Computed values

| compound | space group | theory | remark | result |
|---|---|---|---|---|
| IrPt | Pm-3m | MACE-MPA-0 (machine-learned potential) | - | volume of the conventional unit cell 31.28 Å³; number of formula units Z 1; volume per atom 15.64 Å³ |
| orthorhombic CaMnO₃ | Pnma | DFT (r2SCAN) | - | volume of the conventional unit cell 205.0 Å³; number of formula units Z 4 |
| orthorhombic LaTmO₃ | Pnma | DFT (r2SCAN) | - | volume of the conventional unit cell 294.4 Å³; number of formula units Z 4; volume per atom 14.72 Å³ |
| orthorhombic O | Cmcm | PET-OMat-S+D3(BJ) (machine-learned potential) | doubtful: it relaxed to a cell whose proportions differ from the given one's by over 8% | volume of the conventional unit cell 104.9 Å³; number of atoms in the cell 8 |
| lambda-Ta2O5 | Pbam | r²SCANh | - | volume of the conventional unit cell (Z = 2) 171.4 Å³; volume per atom 12.24 Å³ |
| hexagonal CaP | P6̄2m | BEEF-vdW | - | volume of the conventional unit cell (12 atoms) 293.6 Å³ |
| CsLa2H2S2 | R-3m | DFT (r2SCAN) | - | volume of the conventional unit cell (hexagonal axes, Z = 6) 1055 Å³ |
| orthorhombic NbV₂Sn₆ | C222 | DFT (PBEsol) | - | volume of the conventional unit cell (18 atoms) 350.4 Å³ |
| orthorhombic ZrTaNi₂P₂ | Pmn2₁ | DFT (r2SCAN) | - | volume of the conventional unit cell (Z = 2) 160.4 Å³ |
| monoclinic BaKBiTe₃ | P2₁/m | DFT (r2SCAN) | - | volume of the conventional unit cell 478.7 Å³; number of formula units Z 2 |
| cubic KNaS | P4̄3m | HSEsol | - | volume of the conventional unit cell (12 atoms) 330.1 Å³ |
| orthorhombic U₃N₅ | Fdd2 | DFT (r2SCAN) | - | volume of the conventional unit cell 1818 Å³; number of atoms in the cell 128 |
| orthorhombic PbFe₂HfO₆ | Pmn2₁ | MACE-MPA-0 (machine-learned potential) | not the ground state | volume of the conventional unit cell (20 atoms) 241.0 Å³ |
| CaGe2Te3 | Immm | DFT (r2SCAN) | - | volume of the conventional unit cell 347.1 Å³; number of atoms in the cell 12 |
| SiO2 | Fd-3m | DFT (r2SCAN) | - | volume of the conventional unit cell 405.7 Å³; number of formula units Z 8; volume per atom 16.90 Å³ |
| trigonal CsAu₃Se₂ | P3̄m1 | DFT (PBEsol) | - | volume of the conventional unit cell (6 atoms) 177.7 Å³ |
| NbV2Fe3Ir3Ni3 | P-1 | DFT (r2SCAN) | doubtful | volume of the conventional unit cell (12 atoms) 153.4 Å³ |
| orthorhombic Ca₂Rh₃ | Immm | DFT (r2SCAN) | - | volume of the conventional unit cell (Z = 2) 203.3 Å³ |
| tetragonal CrNi₃Zn₂ | P4/mmm | rev-vdW-DF2 | - | volume of the conventional unit cell (6 atoms) 68.97 Å³ |
| cubic InBr | Pm3̄m | rev-vdW-DF2 | - | volume of the conventional unit cell 61.46 Å³; number of atoms in the cell 2 |
| rhombohedral Sb₄Te₃ | R3̄m | rev-vdW-DF2 | - | volume of the conventional unit cell (hexagonal axes) 1353 Å³; number of atoms in the cell 42 |
| SrCa3O4 | Cmmm | DFT (r2SCAN) | - | volume of the conventional unit cell 234.2 Å³; number of atoms in the cell 16 |
| Sc2ZrMg | Pmm2 | OFR2 | - | volume of the conventional unit cell (4 atoms) 92.56 Å³ |
| rhombohedral KAc₃GeTe₃ | R3m | r²SCAN+rVV10 | - | volume of the conventional unit cell (hexagonal axes, 24 atoms) 925.9 Å³ |
| KLi2LaCl6 | R3 | hybrid DFT (HSE06) | - | volume of the conventional unit cell (hexagonal axes) 778.7 Å³; number of formula units Z 3; volume per atom 25.96 Å³ |
| tetragonal TaPdZn₂ | P4/mmm | rVV10 | - | volume of the conventional unit cell (Z = 1) 62.48 Å³; volume per atom 15.62 Å³ |
| hexagonal Ba₅In₅Sn | P6̄m2 | DFT (r2SCAN) | - | volume of the conventional unit cell (11 atoms) 400.6 Å³; volume per atom 36.42 Å³ |
| orthorhombic Au₂TiSi | Pnma | DFT (r2SCAN) | - | volume of the conventional unit cell (Z = 4) 267.0 Å³; volume per atom 16.69 Å³ |
| PbZnS2 | P3m1 | rev-vdW-DF2 | - | volume of the conventional unit cell 104.6 Å³; number of atoms in the cell 4; volume per atom 26.15 Å³ |
| La3YSc2Se3S3 | Cm | DFT (r2SCAN) | - | volume of the conventional unit cell 562.3 Å³; number of atoms in the cell 24 |
| RuCoNi2Si8 | P2/m | SevenNet-l3i5 (machine-learned potential) | - | volume of the conventional unit cell 162.9 Å³; number of atoms in the cell 12 |
| trigonal NaTlNiF₆ | P3̄1c | r²SCAN+U | - | volume of the conventional unit cell 247.9 Å³; number of formula units Z 2 |